Calculated properties

HfCuGeSi in P4/nmm / PBEsol (remark: without LO-TO splitting) / highest optical phonon frequency at Γ: 353 cm⁻¹